non-crystalline tin zinc tungsten oxide (Sn₀.₆₅Zn₀.₂₂W₀.₁₃O₁.₉₁) by r²SCAN+rVV10 (remark: a learned potential made the glass) -> Cahill-Pohl minimum thermal conductivity at 300 K 0.91 W/(m K), Cahill-Pohl minimum thermal conductivity at high temperature 1.0 W/(m K), longitudinal speed of sound 4.83 km/s, transverse speed of sound 2.56 km/s
monoclinic SrCa₃Hf₄O₁₂ [Pm], substitutional Li on the Sr site (LiSr) by r²SCAN with HSE06 band edges (remark: further charges may be stable) -> zero phonon line (electron capture at charge 0) 5.16 eV, relaxation energy (electron capture at charge 0) 1.22 eV, mean phonon energy (electron capture at charge 0) 47 meV, lower bound on the Huang Rhys factor (electron capture at charge 0) 25.8, classical barrier to nonradiative capture (electron capture at charge 0) 3.18 eV, emission peak if radiative (electron capture at charge 0) 3.94 eV
orthorhombic MoTi₃Si₄ [Pmm2] by PET-OMat-S (machine-learned potential) -> shear modulus (Hill average) 62.76 GPa, Young's modulus (Hill average) 165.2 GPa, Poisson's ratio (Hill average) 0.317, longitudinal speed of sound in a polycrystal 6.899 km/s, transverse speed of sound in a polycrystal 3.575 km/s, elastic Debye temperature 484.4 K
orthorhombic NbGa [Cmcm] by r²SCAN -> resistivity times mean free path along worst axis 32.0 ×10⁻¹⁶ Ω m²
tetragonal YRhSbO [P4/nmm] by r²SCAN -> field gradient Vzz (Y) 9.04 ×10²¹ V/m², field gradient's asymmetry (Y) 0.00, field gradient Vzz (Rh) 4.21 ×10²¹ V/m², field gradient's asymmetry (Rh) 0.00, field gradient Vzz (Sb) -9.40 ×10²¹ V/m², field gradient's asymmetry (Sb) 0.00
orthorhombic Sc₉Zr₄Al₁₁ [Cmmm] by r²SCAN -> plasma frequency 2.06 eV, rms Fermi velocity 2.40 ×10⁵ m/s, resistivity times mean free path 30.7 ×10⁻¹⁶ Ω m², lowest plasma frequency 1.59 eV, highest plasma frequency 2.49 eV, resistivity times mean free path along best axis 23.1 ×10⁻¹⁶ Ω m²
orthorhombic Sr₂Al₆O₁₁ [Pnnm], O vacancy (VO), Wyckoff position 8h (0.15, 0.95, 0.16) by HSE (remark: further charges may be stable) -> transition level above valence band (+2/+1) 3.24 eV, transition level below conduction band (+2/+1) 2.70 eV, transition level above valence band (+1/0) 3.59 eV, transition level below conduction band (+1/0) 2.35 eV
orthorhombic SrNi₂Ga₂ [Fddd] by r²SCAN -> states at the Fermi level per eV per atom of its element (Sr 4d) 0.35, states at the Fermi level per eV per atom of its element (Ni 3d) 0.52, states at the Fermi level per eV per atom of its element (Ga 4s) 0.047, states at the Fermi level per eV per atom of its element (Ga 4p) 0.47
monoclinic caesium superoxide [C2/m] by r²SCAN (remark: has imaginary modes) -> most imaginary phonon frequency -38 cm-1
monoclinic Li₂Cu₄S₃ [C2/m] by r²SCAN -> distance to the next valence band 0.29 eV
hexagonal NdZnSn [P6₃/mmc], (101̄4) surface plane, Zn-terminated, with Sn, Sn, Zn and 4 Nd beneath by r²SCAN -> tensile surface stress averaged over directions 1.0 N/m
tetragonal Y₂Ti₂O₅Se₂ [I4/mmm], p-type transport by HSE06 + SOC -> highest power factor over relaxation time (300 K) 4.2 ×10¹⁰ W/(m K² s), highest power factor over relaxation time (600 K) 13 ×10¹⁰ W/(m K² s), highest power factor over relaxation time (900 K) 25 ×10¹⁰ W/(m K² s)
CsIBr2 [R-3m], (11-20) surface, 12.8 Å film by HSE -> surface electron affinity 3.64 eV
SrYAg [I4mm] by r²SCAN -> mean Bader charge (Sr) 1.13 e, mean Bader charge (Y) 0.74 e, mean Bader charge (Ag) -1.87 e
monoclinic MgMnO₂ [P2₁/m], +1.5% [100]/[010] shear strain by HSEsol -> net moment 0.00 μB per atom
orthorhombic Sc₃Au₄Ge₂Si₂ [Immm] by r²SCAN -> electrons per atom (filled shells, Ge 4p) 3.3, band centre from the Fermi level (filled shells, Ge 4p) -3.64 eV, electrons per atom (filled shells, Si 3p) 3.4, band centre from the Fermi level (filled shells, Si 3p) -4.30 eV
tetragonal Cr₇Pt [I4/mmm] by r²SCAN (remark: doubtful) -> net moment 0.51 μB per atom
tetragonal TiNbAu [P4/nmm], neutral Au-on-Nb antisite defect (AuNb), 24 atoms per supercell by GGA-PBEsol -> density of states within about 0.4 eV of the Fermi level 0.788 states/eV per atom
tetragonal NbFe₄Al₈ [I4/mmm] by r²SCAN -> density 4.93 g/cm³, energy above competing phases 23 meV/atom, cohesive energy 4.44 eV/atom, states at Fermi level 0.44 per eV per atom
rhombohedral strontium fluorotitanate [R3̄] by HSE -> electronic permittivity 2.05, refractive index 1.43, birefringence 0.011, reflectance below the gap 0.031, electronic polarisability 8.40 Å³ per formula unit
Fd3̄m ZnCr₂O₄(111) on top of P6₃/mmc WSe₂(0001) by r²SCAN+rVV10 -> work of separation 0.253 J/m², shortest distance across 2.80 Å, interface dipole 0.249 eV
orthorhombic Pd₇SnP₂ [Fmmm] by HSE (remark: doubtful: it includes the strain energy of another functional's geometry) -> energy of formation -0.67 eV per atom
triclinic Ag₃AuHg₂O₈ [P1̄] by evGW0@r²SCAN -> calculated band gap 1.83 eV
Ba2CaMgZn2Se6 [C2/m] by r²SCAN -> mean distance from Ca to its 6 nearest neighbours 2.955 Å, mean distance from Mg to its 6 nearest neighbours 2.799 Å